Calculated properties

ferroelectric LiTaO3 [R3c], interstitial Ta
functional: HSE06
zero-phonon line (ZPL) for hole capture at q = +4: 4.11 eV
PL band width W(300 K) for hole capture by the +4 state: 0.69 eV